PBE gives molybdenum (Mo) a unit cell volume of 31.59 Å³ and a number of atoms in the cell of 2. PBE predicts that Sn2AuAg4In5 in Cm has a volume of the unit cell of 556.8 Å³ and a number of atoms in the cell of 24.